Crystal, Symmetry, System, Method, Remark, Result, expt.
jeppeite (K2Ti6O13), C2/m, -, LAK, -, calculated smallest direct gap 3.41 eV, band gap = 3.5 eV (powder)
tetragonal Hf2Ni2AlSb, I-42d, -, HSE06 with spin–orbit coupling, -, intrinsic thermopower at 300 K -460 μV/K; intrinsic thermopower at 600 K -283 μV/K; intrinsic thermopower at 900 K -235 μV/K, -
orthorhombic Hf2Mn2N, Cmmm, -, HSE06 hybrid DFT, doubtful, lowest ω_opt(Γ) (< 0 if imaginary) 48.09 1/cm, -
"junction between Al0.9375Ga0.0625As0.375Sb0.625 and Ga0.375Al0.625Sb, coherently strained to (001)-oriented In0.9375Al0.0625As", -, -, HSE06 with spin–orbit coupling, -, valence band offset of Al0.9375Ga0.0625As0.375Sb0.625 with respect to Ga0.375Al0.625Sb -0.350 eV; calculated Eg(Al0.9375Ga0.0625As0.375Sb0.625) 1.372 eV; calculated Eg(Al0.625Ga0.375Sb) 1.238 eV, -
Fd-3m SrPd2(110) on F-43m ZnSe(110), -, -, r2SCAN+rVV10, this method failed a lab check: work of separation, interface separation energy 1.45 J/m², -
MgSe2, Pnnm, -, r2SCAN meta-GGA, -, vibrational Helmholtz free energy at 50 K 31 meV per atom; vibrational Helmholtz free energy at 100 K 26 meV per atom; vibrational Helmholtz free energy at 200 K 7 meV per atom; vibrational Helmholtz free energy at 298 K -24 meV per atom; vibrational Helmholtz free energy at 600 K -160 meV per atom; vibrational Helmholtz free energy at 1000 K -401 meV per atom, -
Cs2CaCd2Se4, C2/m, "-3% biaxial strain in the (010) plane, other dimensions held", DFT (PBEsol), -, static relative permittivity 10, -
Fm-3m YP(100) on R-3m SrCN2(01-12), -, -, r2SCAN+rVV10, -, smallest cross-interface atomic separation 2.45 Å; interfacial dipole shift 1.41 eV, -
orthorhombic YVS3, Pnma, -, r2SCAN meta-GGA, -, vibrational Helmholtz free energy at 50 K 39 meV per atom; vibrational Helmholtz free energy at 100 K 37 meV per atom; vibrational Helmholtz free energy at 200 K 23 meV per atom; vibrational Helmholtz free energy at 298 K -2 meV per atom; vibrational Helmholtz free energy at 600 K -118 meV per atom; vibrational Helmholtz free energy at 1000 K -330 meV per atom, -
trigonal SnInBiSe, P3m1, -, rev-vdW-DF2, -, calculated band gap 0.0 eV, -
monoclinic Ba2GaGeN, P21/m, point defect B_Ge, r2SCAN+rVV10 with HSE06 band edges, -, (0/1−) defect level above the top of the valence band 0.35 eV; (0/1−) defect level below the bottom of the conduction band 0.03 eV, -
orthorhombic EuCN2, Pnma, -, r2SCAN meta-GGA, -, electron band mass 0.73 m₀, -
tetragonal Rh2Pd3, I4/mmm, -, r2SCAN meta-GGA, -, lowest ω_opt(Γ) (< 0 if imaginary) 88.40 1/cm, -
LaIr2Ge2, P4/nmm, -, r2SCAN meta-GGA, -, per cent change in a-axis length for a unit-cell volume change of 1 per cent 0.34; percent c-axis strain at 1% volumetric strain 0.31, -
monoclinic Li2LaPaTe4, P2/m, -, r2SCAN+rVV10, -, calculated band gap 0.0 eV, -
Mo4Al, I4/m, -, r2SCAN meta-GGA, "metallic, and in good metals electrons carry most of the heat", "electronic part of the thermal conductivity at 300 K derived from the electrical resistivity via the W–F law 25 W/(m K); K/μ 2.04; compressional wave velocity 6.60 km s⁻¹; S-wave velocity VS 3.59 km s⁻¹; Debye-averaged speed of sound 4.01 km s⁻¹; Debye temperature TD 479 K; κL,min 1.2 W/(m K)", -
P-3m1 PtSe2(0001) on I4/mcm Hf2Si(101), -, -, r2SCAN+rVV10, -, interface separation energy 1.96 J/m²; smallest cross-interface atomic separation 2.43 Å; work function of PtSe2 minus that of Hf2Si 1.44 eV, -
rhombohedral Mg3Pd4Sb, R-3m, -, r2SCAN+rVV10, -, shear modulus of elasticity 41 GPa; tensile modulus 111 GPa, -
Pr2O3(100) [Ia-3]/Ba2SnO4(001) [I4/mmm] interface, -, -, r2SCAN+rVV10, -, interface separation energy 1.24 J/m²; smallest cross-interface atomic separation 2.22 Å; interfacial dipole shift -1.55 eV, -
monoclinic CsGaTe2, C2, -, r2SCAN+D3(BJ)-ATM, -, ⟨ε∞⟩ 4.169; direction-averaged n(0) 2.042, -
Mg(0001) [P63/mmc]/Ti5Al2C3(0001) [R-3m] interface, -, -, r2SCAN+rVV10, -, interface separation energy 2.99 J/m²; smallest cross-interface atomic separation 3.08 Å; work function of Mg minus that of Ti5Al2C3 -0.964 eV, -
trigonal NbVCAs, P-3m1, -, r2SCAN meta-GGA, -, "plasma frequency ωp 4.33 eV; root mean square (RMS) electron velocity on the Fermi surface 4.57 ×10⁵ m/s; ρ0λ product 12.4 ×10⁻¹⁶ Ω m²; lowest plasma frequency ωp 4.12 eV; ωp,max 4.74 eV; ρλ along the most favorable axis 10.6 ×10⁻¹⁶ Ω m²", -
Al2O3(100) [C2/m]/CaZrO3(010) [Pnma] interface, -, -, r2SCAN+rVV10, -, interface separation energy 1.98 J/m²; smallest cross-interface atomic separation 1.91 Å; interfacial dipole shift 1.04 eV, -
Pt(111) [Fm-3m]/GeO2(100) [P42/mnm] interface, -, -, r2SCAN+rVV10, this method failed a lab check: work of separation, interface separation energy 0.740 J/m², -